DFT results

Calculations on electrons in AgBiP2S6 (space group P-1) with r2SCAN with spin–orbit coupling (remark: The undoped crystal's own electrons and holes change the coefficient by 10 μV/K or more up to 10¹⁸ per cm³ at 900 K, and the second set's often at heavier doping and lower temperature too. Those values hang on the gap, and on giving electrons and holes the same relaxation time. r2SCAN usually makes a gap too narrow. HSE06 gives these bands a gap of 1.56 eV) yield a maximum S²σ/τ at 300 K of 3.0 ×10¹⁰ W/(m K² s), a maximum S²σ/τ at 600 K of 7.1 ×10¹⁰ W/(m K² s) and a maximum S²σ/τ at 900 K of 9.4 ×10¹⁰ W/(m K² s).

With r2SCAN with spin–orbit coupling, we obtain for hole transport in ilmenite-type calcium tin oxide a maximum S²σ/τ at 300 K of 40 ×10¹⁰ W/(m K² s), a maximum S²σ/τ at 600 K of 41 ×10¹⁰ W/(m K² s) and a maximum S²σ/τ at 900 K of 39 ×10¹⁰ W/(m K² s).

With r2SCAN with spin–orbit coupling, we obtain for electron carriers in Ge1 K1 S4 Y1 (space group P2_1) a maximum S²σ/τ at 300 K of 12 ×10¹⁰ W/(m K² s), a maximum S²σ/τ at 600 K of 19 ×10¹⁰ W/(m K² s) and a maximum S²σ/τ at 900 K of 23 ×10¹⁰ W/(m K² s).

Calculations on electron carriers in Ag3 Cl1 Cr1 O4 (space group P4/nmm) with HSE06 with spin–orbit coupling yield a maximum S²σ/τ at 300 K of 9.8 ×10¹⁰ W/(m K² s), a maximum S²σ/τ at 600 K of 21 ×10¹⁰ W/(m K² s) and a maximum S²σ/τ at 900 K of 29 ×10¹⁰ W/(m K² s).

With r2SCAN with spin–orbit coupling, we obtain for electrons in Cd2As3I (space group C2/c) a peak relaxation-time-normalized power factor at 300 K with S at least 100 μV K⁻¹ in absolute value of 5.2 ×10¹⁰ W/(m K² s) and a peak relaxation-time-normalized power factor at 600 K with S at least 100 μV K⁻¹ in absolute value of 20 ×10¹⁰ W/(m K² s).

With HSE06 with spin–orbit coupling, we obtain for hole transport in SrTa2O6 (strontium metatantalate) (space group P-31m) a maximum S²σ/τ at 300 K of 23 ×10¹⁰ W/(m K² s), a maximum S²σ/τ at 600 K of 33 ×10¹⁰ W/(m K² s) and a maximum S²σ/τ at 900 K of 35 ×10¹⁰ W/(m K² s).

Calculations on hole transport in yttrium aluminum oxide Y4Al4O11 (space group Pm) with HSE06 with spin–orbit coupling yield a maximum S²σ/τ at 300 K of 5.0 ×10¹⁰ W/(m K² s), a maximum S²σ/τ at 600 K of 11 ×10¹⁰ W/(m K² s) and a maximum S²σ/τ at 900 K of 16 ×10¹⁰ W/(m K² s).

With HSE06 with spin–orbit coupling, we obtain for electrons in PtS2 (space group R-3m) a maximum S²σ/τ at 300 K of 28 ×10¹⁰ W/(m K² s), a maximum S²σ/τ at 600 K of 90 ×10¹⁰ W/(m K² s) and a maximum S²σ/τ at 900 K of 140 ×10¹⁰ W/(m K² s).

With r2SCAN with spin–orbit coupling, we obtain for electron carriers in yttrium copper sulfide YCuS2 (space group P2_12_12_1) a maximum S²σ/τ at 300 K of 8.3 ×10¹⁰ W/(m K² s).

With r2SCAN with spin–orbit coupling, we obtain for electron carriers in As4 Cd1 Ge1 In2 (space group I-42m) (remark: The undoped crystal's own electrons and holes change the coefficient by 10 μV/K or more up to 10¹⁸ per cm³ at 600 K and up to 10¹⁸ at 900 K, and the second set's often at heavier doping and lower temperature too. Those values hang on the gap, and on giving electrons and holes the same relaxation time. r2SCAN usually makes a gap too narrow. HSE06 gives these bands a gap of 0.44 eV) a maximum S²σ/τ at 300 K of 0.41 ×10¹⁰ W/(m K² s), a maximum S²σ/τ at 600 K of 1.5 ×10¹⁰ W/(m K² s) and a maximum S²σ/τ at 900 K of 3.3 ×10¹⁰ W/(m K² s).

With HSE06 with spin–orbit coupling, we obtain for hole transport in alpha-tantalum oxyphosphate a maximum S²σ/τ at 300 K of 26 ×10¹⁰ W/(m K² s), a maximum S²σ/τ at 600 K of 49 ×10¹⁰ W/(m K² s) and a maximum S²σ/τ at 900 K of 62 ×10¹⁰ W/(m K² s).

Calculations on electron carriers in zinc scandium rhodium oxide ZnScRhO4 (space group Imma) with HSE06 with spin–orbit coupling yield a peak relaxation-time-normalized power factor at 300 K with S at least 100 μV K⁻¹ in absolute value of 3.1 ×10¹⁰ W/(m K² s) and a peak relaxation-time-normalized power factor at 600 K with S at least 100 μV K⁻¹ in absolute value of 11 ×10¹⁰ W/(m K² s).